* Pt3CuNi4 (space group Pmm2): EAM (force field) unit-cell volume (8 atoms) 97.30 Å³
* InGaAlSb3 (space group Cc): DFT (PBEsol) unit cell volume 736.4 Å³, number of atoms in the cell 24
* Hf3TaCN3 (space group #221): DFT (LDA) unit cell volume (Z = 1) 88.82 Å³, volume per atom 11.10 Å³
* CdMgZn2Te4 (space group #25): PBE+D3(BJ) unit cell volume (8 atoms) 252.2 Å³
* Ga2NAs (space group #156): PET-MAD-S 1.6 (machine-learned potential) volume of the conventional unit cell 132.9 Å³, number of atoms in the cell 8
* W5B21 (space group #176): vdW-DF-cx unit-cell volume 444.1 Å³, number of atoms in the cell 52, volume per atom 8.540 Å³
* CrPd2Au6 (space group #12): PET-OMat-S (machine-learned potential) (remark: not the ground state) conventional cell volume 305.8 Å³, number of atoms in the cell 18
* SiTeS (space group #148): DFT (r2SCAN) unit cell volume (hexagonal axes) 1882 Å³, number of atoms in the cell 54
* HfTa4WGa4 (space group #83): r²SCAN+rVV10 cell volume V (Z = 1) 163.8 Å³, volume per atom 16.38 Å³
* CuAu-type In0.5Ga0.5P: r²SCAN+rVV10 conventional cell volume 90.68 Å³, number of atoms in the cell 4, volume per atom 22.67 Å³
* KBiSSe (space group #160): DFT (r2SCAN) volume of the conventional unit cell (hexagonal axes, 12 atoms) 346.7 Å³
* Ga5N4As (space group #160): GFN1-xTB (tight binding) conventional cell volume (hexagonal axes) 450.6 Å³, number of formula units Z 3
* CuGe2Sb2As (space group #8): PET-OMat-S (machine-learned potential) cell volume (12 atoms) 319.2 Å³
* Ca2MgRh3 (space group P63/mmc): DFT (r2SCAN) cell volume (12 atoms) 221.9 Å³
* CSiO4 (space group Imm2): TPSS unit cell volume (Z = 4) 302.3 Å³, volume per atom 12.60 Å³
* La9Fe2Sn3 (space group #164): PET-OMat-S (machine-learned potential) volume of the conventional unit cell 427.1 Å³, number of formula units Z 1, volume per atom 30.51 Å³